Computed values

r²SCAN+rVV10 with HSE06 band edges predicts that hydrogen at an interstitial site (H_i) in orthorhombic GeAsSe [Pnna] has a transition level above valence band (+1/-1) of 1.60 eV and a transition level below conduction band (+1/-1) of 0.67 eV.

r2SCAN gives orthorhombic Ga4RhFeY2 [Amm2] a log moment slope with log volume of 0.63 and a hydrostatic bulk modulus of 100 GPa.

r²SCAN+rVV10 gives tetragonal silver mercuric iodide (Ag2HgI4) [I-4] a field gradient Vzz (I) of 30.6 ×10²¹ V/m², a field gradient's asymmetry (I) of 0.74, a quadrupole coupling size (I) of 509 MHz and a highest NQR line (I) of 140 MHz.

r2SCAN predicts that cubic nickelous oxide has an energy of formation of -1.18 eV per atom. Experiment gives it a formation enthalpy of -58.4 kcal/mol (NaCl type, 298 K).

r2SCAN gives rhombohedral ZnRu2MgY4 [R-3m] an elastic constant (C11) of 123 GPa, an elastic constant (C12) of 65.7 GPa, an elastic constant (C13) of 65.8 GPa, an elastic constant (C33) of 121 GPa, an elastic constant (C44) of 29.3 GPa and an elastic constant (C14) of -0.3 GPa.

r²SCAN+rVV10 predicts that trigonal EuBr2·6H2O [P321] has a distance to the next valence band of its spin of 0.00 eV.

r2SCAN gives monoclinic Al5Ag3 [C2/m] a volume of 16.4 Å³ per atom.

r2SCAN gives ε-Bi2O3 [Pccn] an elastic constant (C44) of 33.2 GPa, an elastic constant (C55) of 14.9 GPa and an elastic constant (C66) of 36.9 GPa.

r²SCAN+rVV10 with HSE06 band edges gives a tetragonal CdZnTe2(100) [zincblende (110)]/cubic La2O3(110) stack a valence offset (film less substrate) of 1.60 eV and a conduction offset (film less substrate) of -1.78 eV.

r2SCAN gives orthorhombic dicalcium stannate (Ca2SnO4) [Pbam] (+3% equibiaxial strain in (001), other strain components zero) a lowest optical phonon at the zone centre (negative if imaginary) of 101.0 cm⁻¹.

r2SCAN gives orthorhombic Bi2BaO5 [Cmcm] a volume of 17.7 Å³ per atom.

r2SCAN gives orthorhombic IrRuFe [Imm2] a states at the Fermi level per eV per atom of its element (Fe 3d) of 0.90, a states at the Fermi level per eV per atom of its element (Ru 4d) of 1.04 and a states at the Fermi level per eV per atom of its element (Ir 5d) of 0.76.

r²SCAN+U gives monoclinic VSc2Na2O6 [C2/m] an electron density of states mass of 10 m_e, an effective density of conduction states at 300 K of 7.9e+20 per cm³, a distance to the next conduction band of its spin of 0.00 eV, a distance to the conduction bottom of the other spin of 0.69 eV, a hole mass of 10 m_e and a hole density of states mass of 9.2 m_e.

r2SCAN predicts that CaPt4Al6 [P-6m2] has a mean Bader basin volume (Ca) of 13.5 Å³, a mean Bader basin volume (Pt) of 32.4 Å³ and a mean Bader basin volume (Al) of 6.8 Å³.

r2SCAN gives trigonal Mo2Ta [P-3m1] a nearest neighbours (Ta–Mo) of 2.75 Å and a nearest neighbours (Mo–Mo) of 2.76 Å.

r2SCAN predicts that tetragonal Rh2BaB2N [I4/mmm] has an interband ε2 (0.5 eV) of 7.4, an interband ε2 (0.75 eV) of 11, an interband ε2 (1 eV) of 12, an interband ε2 (1.25 eV) of 11, an interband ε2 (1.5 eV) of 12 and an interband ε2 (2 eV) of 13.

r2SCAN predicts that Bi on top of AlN(000-1) has an interface energy of 1.99 J/m².

r2SCAN predicts that tetragonal Pd2RhSc [P4/mmm] has a permittivity at 633 nm (ε1) of 4.0 and a permittivity at 633 nm (ε2) of 15.

r2SCAN predicts that rhombohedral Nb7Zr [R-3m] has an electrons per atom (filled shells, Zr 4d) of 3.1, a band centre from the Fermi level (filled shells, Zr 4d) of -1.56 eV, an electrons per atom (filled shells, Nb 4d) of 4.2 and a band centre from the Fermi level (filled shells, Nb 4d) of -1.61 eV.

r2SCAN predicts that orthorhombic Sn4AuSb [Cmcm] has a nearest neighbours (Au–Sn) of 2.73 Å, a nearest neighbours (Au–Sb) of 2.94 Å and a nearest neighbours (Sn–Sn) of 2.97 Å.

r2SCAN gives tetragonal Zn3TaTi2 [P4/mmm] a permittivity at 633 nm (ε1) of 1.6 and a permittivity at 633 nm (ε2) of 18.

r²SCAN+U predicts that MnV2O6 [C2/c] has an electron density of states mass of 4.7 m_e, an effective density of conduction states at 300 K of 2.5e+20 per cm³, a distance to the next conduction band of its spin of 0.00 eV, a distance to the conduction bottom of the other spin of 0.14 eV, a hole mass of 7.3 m_e and a hole density of states mass of 4.0 m_e.

r²SCAN+rVV10 shifted to the HSE06 gap gives monoclinic BaTeSe2 [P2/m] a computed onset above band gap of 0.50 eV, an onset of direct absorption at 10 per μm of 1.76 eV, a direct absorption at 589 nm of 20 per μm and an efficiency of an ideal solar cell 0.5 μm thick by direct absorption of 16.2 %.

r2SCAN gives hexagonal Sn6Fe6Ti [P6/mmm] an absorption of a small sphere in water (400 to 700 nm) of 12 μm²/μm³ and an absorption of a small sphere in water (700 to 1350 nm) of 4.0 μm²/μm³.